Crystal, Space group, Method, Remark, Result
alpha-quartz SiO2, P3221, PBE, -, unit cell volume 120.7 Å³; number of atoms in the cell 9
Co4Ni2Pt3Cu, Cm, EAM (force field), -, unit cell volume (20 atoms) 237.8 Å³; volume per atom 11.89 Å³
Ca-Au-In-Al compound Ca2Au3InAl4, P-4m2, r²SCAN, -, unit cell volume 207.4 Å³; number of formula units Z 1
magnesium zirconium oxide (Mg2Zr5O12), P1, PBE, -, unit cell volume 224.2 Å³; number of atoms in the cell 19
ordered Sn0.5Ge0.5O2, Pmn21, PBE, -, unit cell volume (12 atoms) 135.9 Å³; volume per atom 11.32 Å³
Sc-Mn-Cu-Pb compound Sc3MnCu2Pb3, Amm2, PET-OMat-S (machine-learned potential), -, unit cell volume 373.4 Å³; number of atoms in the cell 18
Ba3FeRuZnO9, P3m1, r²SCAN, not the ground state, unit cell volume (Z = 1) 192.3 Å³
molybdenum zirconium nitride (Mo2ZrN3), P63/mmc, PBE, -, unit cell volume 128.9 Å³; number of formula units Z 2
C40 TaGe2, -, PBE, -, unit cell volume (Z = 3) 147.6 Å³; volume per atom 16.40 Å³
LiGeP, R3m, B1WC, -, unit cell volume (hexagonal axes) 202.7 Å³; number of formula units Z 3
RbHgSbSe3, P21/c, PBEsol, -, unit cell volume (Z = 4) 732.1 Å³
Y3CSb, Cmmm, r²SCAN, -, unit cell volume (20 atoms) 473.4 Å³; volume per atom 23.67 Å³
lithium copper iodide (LiCuI2), P3m1, r²SCAN+rVV10, -, unit cell volume (Z = 1) 115.8 Å³
scandium silicide (Sc5Si3), I4/mcm, r²SCAN, -, unit cell volume (32 atoms) 626.6 Å³; volume per atom 19.58 Å³
Nb-Mo-Ir compound NbMoIr6, P-6m2, SevenNet-0 (machine-learned potential), -, unit cell volume 120.1 Å³; number of formula units Z 1
Zr2CTe, P63/mmc, r²SCAN+rVV10, -, unit cell volume (8 atoms) 144.7 Å³; volume per atom 18.09 Å³